Computed values

## BaMg2CoH8 (R-3m)
r2SCAN+rVV10 results
total spin moment: 0.00 μB/formula unit

## AlVC₂ (P3m1)
AM05 results
net magnetic moment: 0.01 μB/formula unit

## TiTaTeI₇ (P2)
r2SCAN+D4 results
total magnetic moment per formula unit: 0.00 μB

## Y₃InO₆ (Ia-3)
r²SCAN results
magnetic moment: 0.00 μB per formula unit

## LiCa₂AsSe (P6₃/mmc)
r2SCAN+rVV10 results
total spin moment per formula unit: 0.00 μB

## Fe2CoNi (P4/mmm)
LDA results
total moment μ_tot: 7.74 μB per formula unit

## YAuSn (P6₃mc)
PBE results
net moment per formula unit: 0.00 μB

## BaNb₂O₄ (Pbcm)
r²SCAN results
total moment μ_tot: 0.00 μB per formula unit